monoclinic K$_3$Fr$_2$H$_5$ (space group C2/m, #12) by r²SCAN+rVV10 → E_above_hull 16 meV/atom, density 3.54 g/cm3, formation energy per atom including spin-orbit coupling -0.262 eV per atom
tetragonal Li$_8$N$_2$Te (space group I4$_1$md, #109), tellurium-on-nitrogen antisite (Te$_{\mathrm{N}}$), under the most favorable growth conditions for the defect by r²SCAN with HSE06 band edges (remark: further charges may be stable) → formation energy in the +1 charge state with the Fermi level at the valence band maximum 0.57 eV, formation energy in the 0 charge state with the Fermi level at the valence band maximum 3.93 eV
tetragonal GaIr$_4$La$_2$P$_3$ (space group P$\bar{4}$m2, #115) by r2SCAN → reflectance dip wavelength 470 nm, reflectance at the dip 40 %
monoclinic C$_8$H$_{10}$MnN$_4$O$_6$ (space group P2$_1$/c, #14) by r²SCAN+rVV10 → electron effective mass 5.80 m0
monoclinic ScAg$_5$F$_8$ (space group C2, #5) by r2SCAN → K/μ 7.75, longitudinal wave velocity 3.40 km/s, v$_t$ 1.13 km/s, mean sound velocity v$_m$ 1.28 km/s, characteristic Debye temperature Θ 156 K, theoretical minimum κ$_L$ 0.53 W/m·K
BiAuS2 (space group Pm) by r²SCAN+rVV10 shifted to the HSE06 gap → calculated absorption onset relative to the band gap 0.16 eV, direct absorption edge (α = 10 μm⁻¹) 2.04 eV, optical absorption coefficient for vertical transitions at a wavelength of 589 nm 14 per μm, photovoltaic efficiency limit of a 0.5 μm film from direct optical transitions 27.3 %
AgZn2GaTe4 (space group I-42m) by r²SCAN + spin-orbit coupling → Seebeck coefficient S$_a$ of the undoped material at 600 K -557 uV/K, Seebeck coefficient S$_a$ of the undoped material at 900 K -347 uV/K, thermoelectric power of the undoped crystal parallel to the c axis at 600 K -554 uV/K, thermoelectric power of the undoped crystal parallel to the c axis at 900 K -336 uV/K
orthorhombic Pu$_2$CdCuO$_8$ (space group Cmmm, #65) by r2SCAN → electron DOS effective mass 1.7 m0, effective density of states for electrons at room temperature 5.6e+19 per cm³, energy distance to the next-lowest conduction band with the same spin orientation 0.51 eV, E$_{CBM}$(opposite spin) − E$_{CBM}$ 1.18 eV, m$_h$* 5.7 m0, density of states effective mass of holes 8.0 m0
cubic Ir$_4$ScY (space group F$\bar{4}$3m, #216) by r2SCAN → Y 4d PDOS per atom integrated over occupied states 2.2, occupied Y 4d band centre relative to E$_F$ -3.04 eV, Sc 3d PDOS per atom integrated over occupied states 1.8, occupied Sc 3d band centre relative to E$_F$ -2.52 eV, Ir 5d PDOS per atom integrated over occupied states 8.0, occupied Ir 5d band centre relative to E$_F$ -3.17 eV
TiSb3S8 (space group R-3m) by r²SCAN+rVV10 → spectral width of the hyperbolic regime 0.36 eV, mean imaginary part of the interband dielectric function from 800 to 2500 nm 7.5
rhombohedral CuAgF$_6$ (space group R$\bar{3}$, #148) by r2SCAN → E_above_hull 1 meV/atom, cohesion energy 2.92 eV per atom, density 4.75 g/cm3
rhombohedral Cs$_2$GeTe$_3$O$_{12}$ (space group R$\bar{3}$m, #166) by r2SCAN → electron effective mass 0.28 m0
tetragonal AlAgSiSe$_4$ (space group I$\bar{4}$, #82), -1% uniaxial deformation along [001] by MS-B86bl → calculated E$_g$ 2.1 eV
Pm-3m FeCo(110) on Fm-3m LiBr(100) by r²SCAN+rVV10 → shortest distance across the interface 2.73 Å, interface dipole potential step ΔV 1.55 eV
orthorhombic In$_2$Cu$_2$Mg (space group Pmmn, #59) by r2SCAN → bulk elastic modulus 78 GPa
tetragonal TaRhSr$_2$O$_6$ (space group I4/m, #87), hydrogen interstitial (H$_{\mathrm{i}}$) by r²SCAN with HSE06 band edges → emission FWHM at room temperature for hole capture in charge state 0 0.62 eV